First-principles data

1. monoclinic Au6In2Pd (C2/m): GGA-PBEsol volume of the conventional unit cell 313.8 Å³, number of atoms in the cell 18
2. rhombohedral GaMnRhRu (R3m): MACE-MPA-0 (machine-learned potential) volume of the unit cell (hexagonal axes, 12 atoms) 165.9 Å³
3. orthorhombic GaLa3O6 (Cmc2_1): r²SCAN volume of the unit cell (Z = 4) 632.4 Å³
4. CsCl-type GaRh: r2SCAN+SOC cell volume (Z = 1) 27.09 Å³
5. rhombohedral MnS (R-3m): r2SCAN+rVV10 volume of the unit cell (hexagonal axes, Z = 6) 251.3 Å³
6. ScAlSe3 (Pnma): r2SCAN+rVV10 conventional cell volume 512.0 Å³, number of atoms in the cell 20
7. tetragonal AuInS2 (P-4m2): GGA-PBEsol volume of the conventional unit cell (Z = 1) 94.34 Å³, volume per atom 23.59 Å³
8. rhombohedral PbSSeZn (R3m): WC conventional cell volume (hexagonal axes) 321.8 Å³, number of formula units Z 3
9. trigonal Cu2O4ScY (P-3m1): r2SCAN+D3(BJ)-ATM unit cell volume (8 atoms) 111.5 Å³
10. Hf2Os3IrZn2 (Pn-3m): r²SCAN cell volume V 246.6 Å³, number of atoms in the cell 16
11. cristobalite-type AlO4P (I-4): r²SCAN conventional cell volume (Z = 2) 185.3 Å³
12. rhombohedral N4Th3 (R-3m): AM05 volume of the unit cell (hexagonal axes, Z = 3) 346.9 Å³